First-principles data

r2SCAN+D3(BJ) gives CsRbAsBr5 in Imm2 a cell volume of 596.7 Å³, a number of formula units Z of 2 and a volume per atom of 37.30 Å³.

DFT-PBEsol predicts that trigonal CdHgMgS3 in No. 156 has a unit cell volume (Z = 1) of 145.4 Å³ and a volume per atom of 24.24 Å³.

rVV10 predicts that tetragonal Hf2NbSb in No. 123 has a cell volume (Z = 1) of 85.30 Å³.

r2SCAN+rVV10 gives trigonal NiO8Re2 in No. 164 a volume of the unit cell (Z = 1) of 164.9 Å³.

HSE06+D3 gives InGaS3 in Cmc21 a volume of the unit cell of 430.0 Å³ and a number of atoms in the cell of 20.

PET-MAD-S 1.6+D3(BJ) (machine-learned potential) predicts that monoclinic S4SnZr in No. 10 has a unit-cell volume (6 atoms) of 138.0 Å³.

DFT (r2SCAN) gives tetragonal CuPtZr4 in No. 97 a unit cell volume (12 atoms) of 235.7 Å³.

MACE-MPA-0+D3(BJ) (machine-learned potential) gives orthorhombic C4H10N2O4 in No. 19 a unit-cell volume of 658.4 Å³ and a number of formula units Z of 4.